Computed values

Task: estimate the r2SCAN meta-GGA result for FeCoSi in P-62m.
Answer: net spin moment 1.03 μB/atom

Q: What does r2SCAN+U give for monoclinic FeCrO4F in C2/c, #15?
A: The hole effective mass at 7° from the normal to the bc plane is 2.1 m_0, the hole effective mass along b is 5.2 m_0 and the hole effective mass at 7 degrees from the crystallographic c direction is 19 m_0.